First-principles data

1. YLaO₃ (P3m1), P = 1.5 GPa: PET-MAD-S 1.6 (machine-learned potential) cell volume per atom 14.8 Å^3/atom
2. Hg₅O₃Br (P1̄): hybrid DFT (HSE06) calculated energy band gap 1.89 eV
3. TaGeSb(001) surface (P4/nmm): RPBE RPBE activation energy for H₂ dissociation from the gas phase 1.00 eV, H₂ dissociation TS energy (RPBE) 1.00 eV, RPBE energy of H₂ fragments coadsorbed on neighboring sites 0.72 eV
4. Zn₂CdMg₃O₆ (Cm), v_Zn[0] (site 1 of 2), 36 atoms per supercell: PBEsol+D3(BJ) total spin magnetic moment of the cell 2 μB, maximum spin magnetic moment on a single atom 0.385 μB